Compound	Space group	Functional	Result
Ni3Ti-type HfPd3	-	r2SCAN0	unit cell volume 249.1 Å³; number of formula units Z 4; volume per atom 15.57 Å³
orthorhombic perovskite ScVO3	-	r2SCAN+U	cell volume V (20 atoms) 206.6 Å³
Sr2SnGeO6	C2/m	DFT (PBEsol)	cell volume V 242.9 Å³; number of atoms in the cell 20
orthorhombic Tl2AgVSe4	Fddd, orthorhombic	r2SCAN+rVV10	cell volume V 1757 Å³; number of formula units Z 8
Ge3S2Se	P4/mmm	SevenNet-l3i5 (machine-learned potential)	unit cell volume 254.4 Å³; number of formula units Z 2
cubic VW	Fd-3m, cubic	r2SCAN meta-GGA	cell volume 233.3 Å³; number of atoms in the cell 16
tetragonal Tb2NiAl6	I4/mmm, tetragonal	r2SCAN meta-GGA	cell volume V 346.5 Å³; number of formula units Z 2; volume per atom 19.25 Å³
tetragonal CsNbO3	P4mm, tetragonal	DFT (PBEsol)	volume of the conventional unit cell 88.23 Å³; number of atoms in the cell 5
tetragonal HfGeS	P4/nmm, tetragonal	r2SCAN+rVV10	unit cell volume 103.2 Å³; number of formula units Z 2; volume per atom 17.20 Å³
rhombohedral PbSnAs2	R3m, rhombohedral	PBE+D3(BJ)	unit cell volume (hexagonal axes) 405.0 Å³; number of formula units Z 3
orthorhombic MgPt4Ag	Cmmm, orthorhombic	r2SCAN meta-GGA	conventional cell volume 187.0 Å³; number of formula units Z 2
monoclinic AgCrS2	C2/m, monoclinic	DFT (PBEsol)	unit cell volume 144.0 Å³; number of atoms in the cell 8; volume per atom 18.00 Å³
Li2CdSiSe4	I-4	MACE-MPA-0 (machine-learned potential)	volume of the unit cell (16 atoms) 400.6 Å³
rhombohedral SrCa2Cu2Si2	R-3m, rhombohedral	r2SCAN meta-GGA	unit cell volume (hexagonal axes, Z = 3) 487.0 Å³; volume per atom 23.19 Å³
BN	P-6m2	GFN1-xTB (tight binding)	cell volume (4 atoms) 37.01 Å³
rhombohedral ordered Mg0.2Cd0.4Zn0.4O	R3m, rhombohedral	HSE06 hybrid DFT	volume of the conventional unit cell (hexagonal axes) 406.5 Å³; number of atoms in the cell 30